Computed values

At the r²SCAN level, triclinic Cu3 H2 Mo2 O10 (P1̄, No. 2) shows a CV at 50 K of 60 J/(mol K), a CV at 100 K of 139 J/(mol K), a CV at 200 K of 240 J/(mol K), a CV at 298 K of 296 J/(mol K), a CV at 600 K of 367 J/(mol K) and a CV at 1000 K of 394 J/(mol K).

At the r²SCAN level, co-substituted Cu₃Sn (Ni on 6/30 Cu sites, In on 4/10 Sn sites) shows a ΔV/V on formation from the elements of -10.7 %, a ΔHf of -0.0382 eV/atom and an energy with respect to the most stable combination of other phases of 0.056 eV/atom.

According to r²SCAN, Ga2Sn (P63/mmc) has an energy above the convex hull of 212 meV atom⁻¹, an atomisation energy per atom of 2.77 eV/atom, a N(EF) of 0.41 per eV per atom, a bare Sommerfeld coefficient of 2.85 mJ/(mol K²), a ρ of 6.78 g cm⁻³ and a heat of formation with spin-orbit effects included of 0.215 eV/atom.

According to r²SCAN, orthorhombic Ga1 Sc1 Zn2 (Cmcm, No. 63) has an energy above the convex hull of 64 meV atom⁻¹, an atomisation energy per atom of 2.86 eV/atom, a N(EF) of 0.45 per eV per atom, a bare Sommerfeld coefficient of 4.24 mJ/(mol K²) and a ρ of 6.02 g cm⁻³.

According to r²SCAN, Al4GeS7 (Pmn21) has a CV at 50 K of 68 J/(mol K), a CV at 100 K of 136 J/(mol K), a CV at 200 K of 218 J/(mol K), a CV at 298 K of 254 J/(mol K), a CV at 600 K of 287 J/(mol K) and a CV at 1000 K of 295 J/(mol K).

At the r²SCAN level, orthorhombic Bi2 In1 Pd8 (Immm, No. 71) shows an energy above the convex hull of 25 meV atom⁻¹, an atomisation energy per atom of 3.94 eV/atom, a N(EF) of 0.33 per eV per atom, a bare Sommerfeld coefficient of 8.6 mJ/(mol K²), a ρ of 11.8 g cm⁻³ and a heat of formation with spin-orbit effects included of -0.295 eV/atom.

At the r2SCAN+rVV10 level, glassy InGeTe (atomic ratio In:Ge:Te = 17:22:61) (remark: a learned potential made the glass) shows a S_vib(300 K) of 5.74 k_B per atom and an energy of zero-point motion of 19.3 meV atom⁻¹.

At the PBEsol+DMFT level, orthorhombic C4 Hf2 V1 W1 (Pmmm, No. 47) shows a coefficient of the T-linear term in the electronic heat capacity of 9.384 mJ/(mol K²).

At the r2SCAN, quasi-harmonic to first order, at constant pressure, with the electrons' part, if any level, cubic Co4 Zn9 (I4̄3m, No. 217) shows a CP (r²SCAN, T = 300 K) of 318 J/(mol K).

According to r²SCAN, tetragonal Fe3 In1 Rh4 (P4/mmm, No. 123) has an energy above the convex hull of 18 meV atom⁻¹, an atomisation energy per atom of 5.06 eV/atom, a N(EF) of 0.63 per eV per atom, a bare Sommerfeld coefficient of 11.92 mJ/(mol K²) and a ρ of 10.14 g cm⁻³.

According to r²SCAN, monoclinic Ge2 Pd1 Sr2 (C2/m, No. 12) has an energy above the convex hull of 34 meV atom⁻¹, an atomisation energy per atom of 3.82 eV/atom, a N(EF) of 0.51 per eV per atom, a bare Sommerfeld coefficient of 6.00 mJ/(mol K²) and a ρ of 5.47 g cm⁻³.

At the r²SCAN level, trigonal Mo4 Ta5 (P3̄m1, No. 164) shows an energy above the convex hull of 1 meV atom⁻¹, an atomisation energy per atom of 7.11 eV/atom, a N(EF) of 0.78 per eV per atom, a bare Sommerfeld coefficient of 16.65 mJ/(mol K²), a ρ of 14.16 g cm⁻³ and a heat of formation with spin-orbit effects included of -0.191 eV/atom.

At the r²SCAN level, orthorhombic Ni4 Pd1 (Immm, No. 71) shows an energy above the convex hull of 42 meV atom⁻¹, an atomisation energy per atom of 4.51 eV/atom, a N(EF) of 1.20 per eV per atom, a bare Sommerfeld coefficient of 14.20 mJ/(mol K²) and a ρ of 9.84 g cm⁻³.

According to r²SCAN, monoclinic Ca3 Sn2 Zn4 (C2/m, No. 12) has an energy above the convex hull of 27 meV atom⁻¹, an atomisation energy per atom of 2.56 eV/atom, a N(EF) of 0.30 per eV per atom, a bare Sommerfeld coefficient of 6.39 mJ/(mol K²), a ρ of 4.93 g cm⁻³ and a heat of formation with spin-orbit effects included of -0.484 eV/atom.

At the r²SCAN level, cubic Au1 Mg1 Pt1 Sc1 (F4̄3m, No. 216) shows a lowest Γ-point phonon frequency excluding acoustic modes (imaginary reported as negative) of 67.74 1/cm, a mean linear thermal expansivity at 300 K of 14.28 ppm/K, an average Grüneisen parameter at 300 K of 2.315, a molar heat capacity at constant pressure and 300 K of 98.72 J/(mol K) and an absolute entropy at 298.15 K of 160.32 J/(mol K).

At the r2SCAN+rVV10 level, monoclinic Bi1 Cu1 O2 (P2₁/m, No. 11) shows a vibrational entropy at 50 K of 14.4 J/(mol K), a vibrational entropy at 100 K of 39.2 J/(mol K), a vibrational entropy at 200 K of 80.4 J/(mol K), a vibrational entropy at 298 K of 112.0 J/(mol K), a vibrational entropy at 600 K of 174.8 J/(mol K) and a vibrational entropy at 1000 K of 224.4 J/(mol K).